Formula	Space group	System	Theory	Remark	Result
chromium sulfide chloride (CrSCl)	Pmmn	-	r²SCAN+rVV10	-	largest spin moment on one atom 3.039 μB
LiLa2FeO6	R-3	-	BEEF-vdW	not the ground state	largest spin moment on one atom 2.312 μB
Ge4 Mn1 S5	I4	FM state	SCAN+rVV10	-	largest spin moment on one atom 4.354 μB
Cr1 F6 Y1	R-3	biaxial ε_∥ = -4.5%, (0001) plane	r2SCAN	-	largest spin moment on one atom 2.550 μB; energy relative to the unstrained cell -3.491 meV/atom; mean in-plane stress, positive in tension 0.121 GPa
Ba1 Ge1 Ir1 O6	P312	(11-20)-oriented surface, slab thickness = 10.2 Å	HSE06	not the ground state	largest spin moment on one atom 1.341 μB
As1 Gd1 O1 Zn1	P4/nmm	(100)-oriented surface, slab thickness = 5.9 Å	r2SCAN	-	largest spin moment on one atom 6.919 μB
Ba3 Ni1 O4	R-3c	+1% [0001] uniaxial strain	r2SCAN	-	largest spin moment on one atom 1.371 μB; energy relative to the unstrained cell 0.367 meV/atom; uniaxial stress, positive in tension 0.830 GPa
CrCu2ScN	P4/mmm	-	HSE06	doubtful: a reported test of magnetic order or of stability may not show what is said of it	largest spin moment on one atom 2.959 μB
Ru6CoNi3	P4mm	-2.4% biaxial strain in the (001) plane	PBEsol	doubtful	largest spin moment on one atom 0.704 μB
Ag1 Ba1 Cr1 Te3	P2₁/m	AFM, alternating (010) planes	PBEsol	-	largest spin moment on one atom 3.053 μB; energy relative to the ferromagnetic start 24.43 meV per Cr atom
Co2 Fe3 Pt1	P-3m1	(10-10)-oriented surface, slab thickness = 3.5 Å	r2SCAN	doubtful: the result may have an error that comes from the set-up or the analysis	largest spin moment on one atom 3.276 μB
ZrCoHg	P-62m	-	PBEsol	doubtful	largest spin moment on one atom 0.377 μB